Simulation summary

Compound & Theory & Remark & Result \\
\hline
amorphous Si51Mg49 oxide & r2SCAN+rVV10 & a learned potential made the glass; this method failed its lab check; its conductivities tend to be low & Allen-Feldman thermal conductivity (100 K) 0.499 W/(m K); Allen-Feldman thermal conductivity (150 K) 0.728 W/(m K); Allen-Feldman thermal conductivity (200 K) 0.885 W/(m K); Allen-Feldman thermal conductivity (250 K) 0.993 W/(m K); Allen-Feldman thermal conductivity (400 K) 1.17 W/(m K); Allen-Feldman thermal conductivity (500 K) 1.23 W/(m K) \\
amorphous (HfO2)0.75(Y2O3)0.212(Nb2O5)0.037 & r2SCAN+rVV10 & a learned potential made the glass; this method failed its lab check; its conductivities tend to be low & Allen-Feldman thermal conductivity (600 K) 0.989 W/(m K) \\
amorphous Hf52Si28La14Ti6 oxide & r2SCAN+rVV10 & a learned potential made the glass; this method failed its lab check; its conductivities tend to be low & Allen-Feldman thermal conductivity (100 K) 0.344 W/(m K); Allen-Feldman thermal conductivity (150 K) 0.470 W/(m K); Allen-Feldman thermal conductivity (200 K) 0.565 W/(m K); Allen-Feldman thermal conductivity (250 K) 0.634 W/(m K); Allen-Feldman thermal conductivity (400 K) 0.751 W/(m K); Allen-Feldman thermal conductivity (500 K) 0.789 W/(m K) \\
amorphous Si17B74O9 (at.%, ρ = 2.063 g/cm³) & r2SCAN+rVV10 & a learned potential made the glass; this method failed its lab check; its conductivities tend to be low & Allen-Feldman thermal conductivity (600 K) 1.06 W/(m K) \\
amorphous (PbO)0.541(BaO)0.378(Bi2O3)0.081 & r2SCAN+rVV10 & a learned potential made the glass; this method failed its lab check; its conductivities tend to be low & Allen-Feldman thermal conductivity (600 K) 0.356 W/(m K) \\
amorphous (In2O3)0.371(Ga2O3)0.144(SnO2)0.273(ZnO)0.212 & r2SCAN+rVV10 & a learned potential made the glass; this method failed its lab check; its conductivities tend to be low & Allen-Feldman thermal conductivity (600 K) 0.910 W/(m K) \\
amorphous As28Ge8Te40Se24 & r2SCAN+rVV10 & a learned potential made the glass; this method failed its lab check; its conductivities tend to be low & Allen-Feldman thermal conductivity (600 K) 0.130 W/(m K) \\
amorphous (SiO2)0.55(MgO)0.45 & r2SCAN+rVV10 & a learned potential made the glass; this method failed its lab check; its conductivities tend to be low & Allen-Feldman thermal conductivity (600 K) 1.23 W/(m K) \\
amorphous (In2O3)0.439(ZnO)0.403(SnO2)0.158 & r2SCAN+rVV10 & a learned potential made the glass; this method failed its lab check; its conductivities tend to be low & Allen-Feldman thermal conductivity (600 K) 0.893 W/(m K) \\
amorphous (Ga2O3)0.639(SnO2)0.361 & r2SCAN+rVV10 & a learned potential made the glass; this method failed its lab check; its conductivities tend to be low & Allen-Feldman thermal conductivity (600 K) 0.991 W/(m K) \\
amorphous (In2O3)0.55(WO3)0.248(MgO)0.202 & r2SCAN+rVV10 & a learned potential made the glass; this method failed its lab check; its conductivities tend to be low & Allen-Feldman thermal conductivity (100 K) 0.403 W/(m K); Allen-Feldman thermal conductivity (150 K) 0.529 W/(m K); Allen-Feldman thermal conductivity (200 K) 0.617 W/(m K); Allen-Feldman thermal conductivity (250 K) 0.677 W/(m K); Allen-Feldman thermal conductivity (400 K) 0.771 W/(m K); Allen-Feldman thermal conductivity (500 K) 0.799 W/(m K) \\
amorphous Ga40Sn33In27 oxide & r2SCAN+rVV10 & a learned potential made the glass; this method failed its lab check; its conductivities tend to be low & Allen-Feldman thermal conductivity (100 K) 0.456 W/(m K); Allen-Feldman thermal conductivity (150 K) 0.608 W/(m K); Allen-Feldman thermal conductivity (200 K) 0.712 W/(m K); Allen-Feldman thermal conductivity (250 K) 0.784 W/(m K); Allen-Feldman thermal conductivity (400 K) 0.898 W/(m K); Allen-Feldman thermal conductivity (500 K) 0.932 W/(m K) \\